Simulation summary

| compound | symmetry | functional | result |
|---|---|---|---|
| TmPO4 | I41/amd | DFT-r2SCAN | E_CB2 − E_CB1 0.30 eV; hole eff. mass 2.9 m_0; density of states effective mass of holes 4.0 m_0; effective density of states in the valence band at 300 K 2e+20 per cm³ |
| TaW4Mo | P-3m1 | DFT-r2SCAN | shear modulus of elasticity 139 GPa; Young's modulus E 361 GPa; Poisson's ratio (μ) 0.30; crystal density 17.4 g/cm³; bulk modulus B 294 GPa; universal elastic anisotropy (AU) 0.10 |